DFT results

Crystal; Symmetry; Functional; Remark; Result; experiment
BePH; C2/m; r2SCAN+rVV10; -; "energy above the convex hull 67 meV per atom; cohesive energy 3.44 eV/atom; volumetric mass density 1.79 g/cm³"; -
PrZn3As3; P63/mmc; DFT-r2SCAN; 4f levels left out; "energy above the convex hull 0.0 meV per atom; volumetric mass density 6.00 g/cm³"; -
Li2Sn(BO3)2; P-3; r2SCAN+rVV10; -; "energy above the convex hull 72 meV per atom; cohesive energy 5.66 eV/atom; volumetric mass density 3.68 g/cm³; formation energy with SOC -2.352 eV/atom"; -
TlAl3(BO3)4; R32; DFT-r2SCAN; -; "energy above the convex hull 0.0 meV per atom; cohesive energy 6.25 eV/atom; volumetric mass density 4.83 g/cm³; formation energy with SOC -2.655 eV/atom"; -
C2H5Cl5GaP5; P21/c; r2SCAN+rVV10; -; "energy above the convex hull 23 meV per atom; cohesive energy 3.54 eV/atom; volumetric mass density 2.11 g/cm³"; -
FrRuS2; Immm; r2SCAN+rVV10; -; "energy above the convex hull 69 meV per atom; volumetric mass density 5.53 g/cm³; formation energy with SOC -0.794 eV/atom"; -
Er2SiO4S; Cmce; DFT-r2SCAN; 4f levels left out; "energy above the convex hull 3 meV per atom; volumetric mass density 6.87 g/cm³"; Er2SiO4S (orthorhombic): density = 6.742 g/cm³ (single crystal, from X-ray lattice parameters)
Cs2MoF7; C2/c; r2SCAN+U; -; "energy above the convex hull 0.0 meV per atom; volumetric mass density 4.42 g/cm³"; -
C10H14O; Cmc21; r2SCAN+rVV10; -; "energy above the convex hull 91 meV per atom; cohesive energy 4.70 eV/atom; volumetric mass density 1.36 g/cm³"; -
Cs2CaPuCl6; Fm-3m; r2SCAN+rVV10; -; "energy above the convex hull 29 meV per atom; cohesive energy 4.02 eV/atom; volumetric mass density 3.85 g/cm³; formation energy with SOC -2.451 eV/atom"; -
K3BN2; R-3c; DFT-r2SCAN; -; "energy above the convex hull 0.0 meV per atom; cohesive energy 3.61 eV/atom; volumetric mass density 2.26 g/cm³"; -
Cu2S; P43212; DFT-r2SCAN; -; "energy above the convex hull 25 meV per atom; cohesive energy 3.78 eV/atom; volumetric mass density 6.05 g/cm³"; "density = 5.93 g/cm³ (tetragonal, quenched high-pressure form, specific gravity); Cu2S (phase not stated): cohesive energy = 3.55 eV per atom (heats of formation)"
LiBF4; P3121; DFT-r2SCAN; -; "energy above the convex hull 5 meV per atom; cohesive energy 5.05 eV/atom; volumetric mass density 2.13 g/cm³"; density = 1.967 g/cm³
K3Bi2V3O12; C2/c; DFT-r2SCAN; -; "energy above the convex hull 0.0 meV per atom; cohesive energy 5.05 eV/atom; volumetric mass density 4.62 g/cm³; formation energy with SOC -2.234 eV/atom"; -
CuMg30FeO32; P4/mmm; r2SCAN+U; -; "energy above the convex hull 20 meV per atom; volumetric mass density 3.78 g/cm³"; -
Dion–Jacobson RbCa2Ta3O10; -; DFT-r2SCAN; -; "energy above the convex hull 38 meV per atom; cohesive energy 6.72 eV/atom; volumetric mass density 6.27 g/cm³; formation energy with SOC -3.139 eV/atom"; -
RbNa7Co2O6; C2/m; r2SCAN+U; -; "energy above the convex hull 0.0 meV per atom; volumetric mass density 3.06 g/cm³"; -
In4SnSe7; Pc; r2SCAN+rVV10; -; "energy above the convex hull 22 meV per atom; cohesive energy 3.37 eV/atom; volumetric mass density 5.05 g/cm³; formation energy with SOC -0.617 eV/atom"; -
Ba2Cu2Se2S; C2/m; r2SCAN+rVV10; -; "energy above the convex hull 59 meV per atom; cohesive energy 4.45 eV/atom; volumetric mass density 5.85 g/cm³"; -
K2PbCu(NO2)6; Fmmm; r2SCAN+U; -; "energy above the convex hull 136 meV per atom; volumetric mass density 3.43 g/cm³; formation energy with SOC -0.706 eV/atom"; -
AcMnIO6; P312; DFT-r2SCAN; -; "energy above the convex hull 153 meV per atom; cohesive energy 4.56 eV/atom; volumetric mass density 6.33 g/cm³; formation energy with SOC -1.760 eV/atom"; -
K2NaLiO2; Ibam; DFT-r2SCAN; -; "energy above the convex hull 32 meV per atom; cohesive energy 3.06 eV/atom; volumetric mass density 2.66 g/cm³"; -
Na2CuPdBr6; P21/c; r2SCAN+U+rVV10; -; "energy above the convex hull 39 meV per atom; volumetric mass density 4.78 g/cm³"; -
CrW2Se2S4; R3m; r2SCAN+rVV10; -; "energy above the convex hull 59 meV per atom; cohesive energy 5.03 eV/atom; volumetric mass density 6.96 g/cm³; formation energy with SOC -0.767 eV/atom"; -